First-principles data

1. GaAl4Sb5 (space group Imm2), C on Sb's site, site 4d at 0 0.3 0.75, in the growth that favours it most: r2SCAN+rVV10 with HSE06 band edges formation energy with Fermi level in mid gap 1.28 eV